| Crystal | Symmetry | Method | Atomic volume [Å3/atom] |
|---|---|---|---|
| Nb6AlSn | Pm-3 | DFT-r2SCAN | 18.0 |